Simulation summary

Crystal & Space group & Method & Result \\
\hline
BaFe(SO4)2 & P-1 & r2SCAN+U & highest phonon frequency 1227 cm-1; highest longitudinal phonon frequency at gamma 1219 cm-1; mean phonon frequency 472 cm-1; Debye temperature of the mean phonon frequency 906 K; widest phonon gap 351 cm-1; zero point energy 87.9 meV/atom \\
CsPO2S & P-1 & r2SCAN+rVV10 & highest phonon frequency 1239 cm-1; highest longitudinal phonon frequency at gamma 1239 cm-1; mean phonon frequency 369 cm-1; Debye temperature of the mean phonon frequency 707 K; widest phonon gap 243 cm-1; zero point energy 68.5 meV/atom \\
hexagonal perovskite WCr₂Ba₃O₉ & - & r2SCAN+U & highest phonon frequency 817 cm-1; mean phonon frequency 332 cm-1; Debye temperature of the mean phonon frequency 636 K; widest phonon gap 68 cm-1; zero point energy 61.7 meV/atom; isochoric specific heat at 298 K 0.349 J/(g K) \\
monoclinic C₉H₇NO₄Zn & C2/c & r2SCAN+rVV10 & highest phonon frequency 3182 cm-1; mean phonon frequency 1022 cm-1; Debye temperature of the mean phonon frequency 1961 K; widest phonon gap 1386 cm-1; zero point energy 190.1 meV/atom; isochoric specific heat at 298 K 0.884 J/(g K) \\
trigonal In₃Sc₉N₂ & P-3m1 & DFT (r2SCAN) & highest phonon frequency 452 cm-1; mean phonon frequency 210 cm-1; Debye temperature of the mean phonon frequency 403 K; widest phonon gap 92 cm-1; zero point energy 39.1 meV/atom; isochoric specific heat at 298 K 0.407 J/(g K) \\
monoclinic CrScLa₂S₆ & P2₁/c & DFT (r2SCAN) & highest phonon frequency 377 cm-1; highest longitudinal phonon frequency at gamma 373 cm-1; mean phonon frequency 202 cm-1; Debye temperature of the mean phonon frequency 387 K; widest phonon gap 0 cm-1; zero point energy 37.5 meV/atom \\
Ba3Sn2MoO9 & C2/m & r2SCAN+U & highest phonon frequency 775 cm-1; mean phonon frequency 294 cm-1; Debye temperature of the mean phonon frequency 563 K; widest phonon gap 66 cm-1; zero point energy 54.6 meV/atom; isochoric specific heat at 298 K 0.347 J/(g K) \\
Cu2FeGeS4 & I-42m & DFT (r2SCAN) & highest phonon frequency 381 cm-1; highest longitudinal phonon frequency at gamma 371 cm-1; mean phonon frequency 214 cm-1; Debye temperature of the mean phonon frequency 411 K; widest phonon gap 66 cm-1; zero point energy 39.8 meV/atom \\
trigonal Ga₂Mn₂S₅ & P-3m1 & r2SCAN+rVV10 & highest phonon frequency 449 cm-1; mean phonon frequency 208 cm-1; Debye temperature of the mean phonon frequency 399 K; widest phonon gap 58 cm-1; zero point energy 38.7 meV/atom; isochoric specific heat at 298 K 0.496 J/(g K) \\
monoclinic Sr₂NiSe₂O₆Cl₂ & P2₁/c & r2SCAN+U & highest phonon frequency 853 cm-1; highest longitudinal phonon frequency at gamma 853 cm-1; mean phonon frequency 294 cm-1; Debye temperature of the mean phonon frequency 565 K; widest phonon gap 142 cm-1; zero point energy 54.7 meV/atom \\
cubic OsInBa₂O₆ & Fm-3m & DFT (r2SCAN) & highest phonon frequency 792 cm-1; mean phonon frequency 286 cm-1; Debye temperature of the mean phonon frequency 549 K; widest phonon gap 100 cm-1; zero point energy 53.2 meV/atom; isochoric specific heat at 298 K 0.306 J/(g K) \\
NiCoP4O12 & C2/c & r2SCAN+U & highest phonon frequency 1377 cm-1; highest longitudinal phonon frequency at gamma 1364 cm-1; mean phonon frequency 524 cm-1; Debye temperature of the mean phonon frequency 1005 K; widest phonon gap 120 cm-1; zero point energy 97.5 meV/atom \\
rhombohedral cesium uranyl nitrate (CsUO₂(NO₃)₃) & R-3c & DFT (r2SCAN) & highest phonon frequency 1577 cm-1; highest longitudinal phonon frequency at gamma 1577 cm-1; mean phonon frequency 502 cm-1; Debye temperature of the mean phonon frequency 963 K; widest phonon gap 437 cm-1; zero point energy 93.3 meV/atom \\
BiP3O9 & P21/c & DFT (r2SCAN) & highest phonon frequency 1326 cm-1; highest longitudinal phonon frequency at gamma 1322 cm-1; mean phonon frequency 512 cm-1; Debye temperature of the mean phonon frequency 981 K; widest phonon gap 124 cm-1; zero point energy 95.1 meV/atom \\
yuanjiangite (SnAu) & - & DFT (r2SCAN) & highest phonon frequency 169 cm-1; mean phonon frequency 87 cm-1; Debye temperature of the mean phonon frequency 168 K; widest phonon gap 0 cm-1; zero point energy 16.3 meV/atom; isochoric specific heat at 298 K 0.155 J/(g K) \\
cubic FeYBa₂O₆ & Fm-3m & r2SCAN+U & highest phonon frequency 696 cm-1; mean phonon frequency 297 cm-1; Debye temperature of the mean phonon frequency 570 K; widest phonon gap 97 cm-1; zero point energy 55.3 meV/atom; isochoric specific heat at 298 K 0.398 J/(g K) \\